Computed values

formula; symmetry; functional; remark; Debye temperature [K]; minimum lattice thermal conductivity [W/(m K)]
Sc3Ca; P-6m2, hexagonal; r²SCAN; metallic, and in good metals electrons carry most of the heat; 322; 0.67